Computed values

According to PBEsol, KMgAgSe2 (P2/c) has a mean interatomic distance between silver and its 2 nearest neighbouring atoms of 2.449 Å.